Simulation summary

r²SCAN+U run on Zn3Mn9O16 (P-4m2) finished: average partial charge on zinc by Bader partitioning = 1.35 e, average partial charge on manganese by Bader partitioning = 1.78 e, average partial charge on oxygen by Bader partitioning = -1.25 e
PBEsol+DMFT run on HfTiBr6 (P-31m), +4.5% biaxial strain parallel to (11-20) finished: largest long-lived d-shell local moment in the paramagnetic state = 1.791 Bohr magnetons, maximum equal-time d-shell moment = 2.033 Bohr magnetons
HSE06 run on Mg2TeSe (P3m1) finished: optical permittivity ε_opt = 4.68, refractive index = 2.16, linear birefringence = 0.023, sub-gap reflectivity R = 0.135, high-frequency polarizability α∞ = 15.6 Å³ per formula unit
r²SCAN run on Sc4Ni6SnGe3 (Pm), under 4.5 GPa pressure finished: maximum first-shell Sc–neighbour separation r_max = 3.076 Å, ΔV/V = -3.245 %